Simulation summary

We ran DFT-r2SCAN on Rb2AgNbS4 [I-4] and found that its unit-cell volume (Z = 2) is 479.8 Å³.
When Mo3Se2S2Te2 [Cm] is calculated with DFT (LDA), the unit-cell volume is 366.7 Å³ and the number of formula units Z is 2.
When Ta3Au2 [I4/mmm] is calculated with EAM (force field) (remark: doubtful: it relaxed to a cell whose proportions differ from the given one's by over 8%), the unit-cell volume is 182.5 Å³, the number of atoms in the cell is 10 and the volume per atom is 18.25 Å³.
When Ga4AlN5 [Imm2] is calculated with DFT-PBE, the unit-cell volume is 230.8 Å³ and the number of formula units Z is 2.
We ran DFT-r2SCAN on GeSi2O6 [P31] and found that its unit-cell volume (Z = 3) is 349.4 Å³ and its volume per atom is 12.94 Å³.
We ran DFT-PBEsol on La2ScRhZn2 [I4/mmm] and found that its unit-cell volume is 524.1 Å³ and its number of atoms in the cell is 24.
When K2Au2TiTe4 [C222] is calculated with DFT-PBEsol, the unit-cell volume is 536.4 Å³ and the number of formula units Z is 2.
We ran PET-MAD-S 1.6 (machine-learned potential) on BaCdAsF [P4/nmm] and found that its unit-cell volume (8 atoms) is 187.7 Å³.